Zr2BTe (P6_3/mmc, No. 194) was studied in PBE, where its magnetic moment equals 0.00 μB/atom.
Pr2FeIrO6 (P21/c) was studied in r2SCAN, where its density equals 8.44 g/cm³ and its energy above competing phases equals 29 meV/atom.